Q: What does r2SCAN give for IrNa2O6Te [R3]?
A: The electron DOS effective mass is 10 mₑ, the effective density of states in the conduction band at 300 K is 8.5e+20 cm^-3, the gap to the next-higher conduction band in the same spin channel is 0.01 eV, the energy of the opposite-spin conduction band minimum above the CBM is 1.61 eV, the effective mass (holes) is 8.6 mₑ and the hole density-of-states effective mass is 9.9 mₑ.

Task: estimate the r2SCAN result for CoMn4V3 [P4/mmm].
Answer: G 89.8 GPa, Young modulus 214 GPa, ν 0.19, density ρ 7.04 g/cm³, bulk modulus −V(∂P/∂V) 114 GPa and universal anisotropy 0.01

Task: estimate the r2SCAN result for Sn(SO3)2 [P21/c].
Answer: vibrational free energy at 50 K 81 meV/atom, vibrational free energy at 100 K 79 meV/atom, vibrational free energy at 200 K 69 meV/atom, vibrational free energy at 298 K 53 meV/atom, vibrational free energy at 600 K -31 meV/atom and vibrational free energy at 1000 K -195 meV/atom

Task: estimate the r2SCAN+rVV10 result for a (21-30)-oriented surface of thorium disilicide (ThSi2) [P6/mmm].
Answer: workfunction 3.95 eV

Q: What does r2SCAN give for CsFr2H3 [P-3m1]?
A: The volume per atom is 29.6 A^3/atom.

Q: What does r2SCAN give for Sc at infinite dilution in hexagonal dipalladium silicide (remark: it replaces Pd; with a chemical potential of -1.02 eV for the replaced atom)?
A: The heat of solution with respect to the pure elemental solute is -1.78 eV.

Task: estimate the SevenNet-l3i5+D3(BJ) (machine-learned potential) result for Bi2ITe [R-3m] ((0001)-plane biaxial strain: -2.4%, cell clamped out of plane).
Answer: elastic strain energy 7.786 meV/atom and average in-plane stress (tensile positive) -1.492 GPa

Q: What does SevenNet-l3i5 (machine-learned potential) give for ZrCrPt6 [P4/mmm] (remark: without LO-TO splitting)?
A: The highest-frequency Γ mode without LO–TO splitting is 226 cm-1.

Q: What does MS-PBEl give for BaN3Tc [Cmcm] (remark: doubtful: the average over energy may be far from the value at the Fermi level itself, and can even change the other way)?
A: The near-Fermi-level density of states (DOS, window half-width ≈ 0.2 eV) is 0.342 states/eV per atom.

Task: estimate the r2SCAN result for MoPt4Rh4 [I4/mmm].
Answer: ħω_p 5.48 eV, square root of the mean-square Fermi velocity 4.21 ×10⁵ m/s, electrical resistivity times electron MFP 7.46 ×10⁻¹⁶ Ω m², minimum plasma frequency 5.37 eV, maximum plasma frequency 5.68 eV and figure of merit ρλ along the optimal transport axis 6.73 ×10⁻¹⁶ Ω m²

Task: estimate the r2SCAN+rVV10 result for Ag2I6Np [R3].
Answer: minimum neptunium–iodine bond distance d_min 3.00 Å and minimum silver–iodine bond distance d_min 3.02 Å

Task: estimate the HSE06 result for the (100) surface of La3Au3Sb4 [I-43d] (ending in half a plane of La2Au2 over 2 Sb, from the bulk band edges).
Answer: CBM depth below vacuum 3.43 eV

Task: estimate the r2SCAN+rVV10 result for CsDyI6Pb [P312].
Answer: enthalpy of formation -1.34 eV per atom

Task: estimate the r2SCAN+rVV10 result for Al4Fe2Te12Zn3 [P1].
Answer: volume per atom 30.0 A^3/atom

Q: What does r2SCAN+U give for F5GeKMn [C2/c]?
A: The electron occupation of the 4p subshell per germanium atom is 0.9, the centre of gravity of the occupied Ge 4p states with respect to the top of the valence band is -4.75 eV, the electron occupation of the 2p subshell per fluorine atom is 5.7 and the centre of gravity of the occupied F 2p states with respect to the top of the valence band is -4.12 eV.

Task: estimate the r2SCAN result for amorphous Ca0.6Si0.4O1.02N0.25 on 4H-SiC (remark: a learned potential made the glass).
Answer: density of the dielectric 2.80 g/cm³ and electronic dielectric constant of the gate insulator 2.98